According to r2SCAN+rVV10, Pnma CoB(001) on Pnma LaYO3(110) (remark: this method failed a lab check: work of separation) has an interface separation energy of 1.88 J/m2. At the r2SCAN+rVV10 level, Al3Sc(111) on Ti-ended Ti3AlC2(0001) (312 MAX structure) shows a work of interfacial separation per unit area of 3.60 J/m2, a work of adhesion (lesser of the work of separation and twice the metal surface energy) of 3.00 J/m2, a contact angle θ of 0 degrees and an interface spacing of 2.47 Å. At the r2SCAN+rVV10 level, Ti2AlC(0001) grown on rhombohedral Al2O3(0001) (remark: this method failed a lab check: work of separation) shows an interface separation energy of 1.74 J/m2. At the r2SCAN+rVV10 level, LiTl(110) grown on ZnSnAs2(110) (remark: this method failed a lab check: work of separation) shows an interface separation energy of 1.10 J/m2. At the r2SCAN+rVV10 level, FeB(210) grown on Fe(100) shows an interface separation energy of 4.19 J/m2, a minimum distance across the interface d_min of 1.94 Å and a work function of FeB minus that of Fe of 1.29 eV. At the r2SCAN+rVV10 level, PdCoO2(0001) grown on CoGe(100) shows an interface separation energy of 4.35 J/m2, a minimum distance across the interface d_min of 2.35 Å and a work function of PdCoO2 minus that of CoGe of -0.16 eV. At the r2SCAN+rVV10 level, Co2Si(101) grown on AlInAs2(100) [zincblende (110)] (remark: this method failed a lab check: work of separation) shows an interface separation energy of 2.53 J/m2. At the r2SCAN+rVV10 level, KCl(110) grown on KDyS2(10-14) shows an interface separation energy of 0.353 J/m2, a minimum distance across the interface d_min of 2.90 Å and an interfacial dipole shift of -0.391 eV.